Calculations on Cl on O's site in amorphous Ga2O3 with HSE (remark: this method failed its lab check; a learned potential made the glass; the carrier often lies away from the defect; often metastable) yield a standard deviation over sites of the +1/-1 transition level above the valence band edge of 0.29 eV. Calculations on La3LuLi4O4 [I4mm] with r²SCAN yield a lowest zone-centre optic mode frequency (negative when imaginary) of -71.56 cm^-1. Calculations on MgZrO3 (magnesium zirconium oxide) [#161] with r²SCAN yield a strongest infrared line wavenumber of 401 cm^-1, an intensity of the strongest IR band of 1038 km/mol, a total IR intensity of 5338 km/mol and a highest LO frequency of the IR-active modes of 757 cm^-1. Calculations on Fe2AlB2 [P4/mbm] with r²SCAN yield a unit-cell edge length a of 5.547 Å and a unit cell dimension c of 2.859 Å. With r²SCAN, we obtain for ordered USe0.5S0.5 [#166] an electric field gradient Vzz at Se of 1.55 ×10²¹ V/m², a Se quadrupolar asymmetry parameter ηQ of 0.29, an electric field gradient Vzz at S of -0.12 ×10²¹ V/m², a S quadrupolar asymmetry parameter ηQ of 0.05, a size of the S NMR quadrupolar coupling CQ of 0.204 MHz and a highest ν_NQR(S) of 0.102 MHz. Calculations on La4Ni2Ag3 intermetallic [#10] with r²SCAN yield an electric field gradient Vzz at Ni of 5.42 ×10²¹ V/m², a Ni quadrupolar asymmetry parameter ηQ of 0.40, a size of the Ni NMR quadrupolar coupling CQ of 21.2 MHz and a highest ν_NQR(Ni) of 10.9 MHz. Calculations on ordered AgZnAl0.5Ga0.5Te3 [#1] (under an applied pressure of 6 GPa) with HLE16 yield a computed smallest valence-to-conduction band gap at the same k-point of 1.192 eV. Calculations on Li2Pd3B [P4332] with r²SCAN yield a size of the Pd NMR quadrupolar coupling CQ of 134 MHz, a highest ν_NQR(Pd) of 36.7 MHz, an electric field gradient Vzz at B of -0.63 ×10²¹ V/m², a B quadrupolar asymmetry parameter ηQ of 0.00, a size of the B NMR quadrupolar coupling CQ of 0.616 MHz and a highest ν_NQR(B) of 0.308 MHz. With G0W0+BSE, we obtain for CsGeSbBr6 [#149] a lowest direct exciton binding energy of 1.030 eV, an excitation energy of the lowest-lying bright excitonic state of 3.648 eV and a refractive index at λ = 589 nm from the Bethe–Salpeter equation of 2.127. With r²SCAN, we obtain for the AlRh–SiO2 interface (remark: a learned potential made the glass) a Φm,eff of 4.191 eV, a metal work function after separation from the dielectric of 4.391 eV and a work per unit area to separate the interface without relaxation of 0.656 J/m2. With r²SCAN, we obtain for Sc4SbS3 [#194] a L* of 70, an a* of 7, a b* value of 16 and a chroma C* of 17. Calculations on NiPdGa intermetallic [#129] with r²SCAN yield an average Bader charge of Ni of -0.14 e, an average Bader charge of Pd of -0.34 e and an average Bader charge of Ga of 0.48 e. Calculations on Sc3PdGa3Si2 (scandium palladium gallium silicide) [#189] with r²SCAN yield an electric field gradient Vzz at Sc of -0.98 ×10²¹ V/m², a Sc quadrupolar asymmetry parameter ηQ of 0.02, a size of the Sc NMR quadrupolar coupling CQ of 5.24 MHz, a highest ν_NQR(Sc) of 1.12 MHz, an electric field gradient Vzz at Pd of 0.76 ×10²¹ V/m² and a Pd quadrupolar asymmetry parameter ηQ of 0.00. Calculations on Cs3Rb2US6 [C2/m] with r2SCAN+rVV10 yield a ħω_p of 0.63 eV, a root mean square (RMS) electron velocity on the Fermi surface of 0.77 ×10⁵ m/s, a figure of merit ρ0λ of 108 ×10⁻¹⁶ Ω m², a minimum plasma frequency of 0.31 eV, a largest principal value of ωp of 0.85 eV and a ρ0λ along the best axis of 62.7 ×10⁻¹⁶ Ω m². With r²SCAN, we obtain for RaMg2RuH8 (radium magnesium ruthenium hydride) [#131] an electron occupation of the 4d subshell per ruthenium atom of 7.8, a centre of gravity of the occupied Ru 4d states with respect to the top of the valence band of -1.14 eV, an electron occupation of the 1s subshell per hydrogen atom of 1.4 and a centre of gravity of the occupied H 1s states with respect to the top of the valence band of -2.88 eV. With r²SCAN, we obtain for rhombohedral Zn3B7O13Cl boracite a 11 component of the elastic stiffness tensor in Voigt notation of 298 GPa, a 12 component of the elastic stiffness tensor in Voigt notation of 97.3 GPa, a 13 component of the elastic stiffness tensor in Voigt notation of 82.1 GPa, a 33 component of the elastic stiffness tensor in Voigt notation of 252 GPa, a 44 component of the elastic stiffness tensor in Voigt notation of 94.3 GPa and a 14 component of the elastic stiffness tensor in Voigt notation of -10.9 GPa.